Formula	Symmetry	Functional	Weight fraction released as F$_{2}$ in the first step [%]
F$_{8}$HfSn	Cmmm	DFT (r2SCAN)	4.2